Simulation summary

Q: What does HISS give for silver indium sulfide (AgInS₂) (Pmn2₁)?
A: The conventional cell volume (8 atoms) is 199.0 Å³.